Simulation summary

formula & space group & case & theory & result \\
\hline
Zr$_2$Co$_{0.75}$Ir$_{0.25}$ & No. 140 & random-alloy phase & r2SCAN & ⟨d$_{NN}$(Zr–Co)⟩ 2.73 Å; ⟨d$_{NN}$(Zr–Ir)⟩ 2.78 Å; mean nearest-neighbour Co–Co distance 2.79 Å; ⟨d$_{NN}$(Co–Ir)⟩ 2.84 Å; mean nearest-neighbour Ir–Ir distance 2.89 Å \\
CdTe0.114Se0.886 & F-43m & random alloy & r2SCAN+rVV10 & ⟨d$_{NN}$(Cd–Te)⟩ 2.79 Å; ⟨d$_{NN}$(Cd–Se)⟩ 2.65 Å \\
Si$_{0.733}$Ir$_{0.267}$C & No. 216 & random-alloy phase & r2SCAN & ⟨d$_{NN}$(Si–C)⟩ 1.89 Å; ⟨d$_{NN}$(Ir–C)⟩ 2.01 Å \\
Co0.254Rh0.746 & Fm-3m & random alloy & r2SCAN & mean nearest-neighbour Co–Co distance 2.60 Å; ⟨d$_{NN}$(Co–Rh)⟩ 2.64 Å; mean nearest-neighbour Rh–Rh distance 2.67 Å \\